Calculated properties

At the DFT-r2SCAN level, Cd31RuO16Te16 (C2, no. 5) shows a volume of the conventional unit cell of 3030 Å³ and a number of atoms in the cell of 128.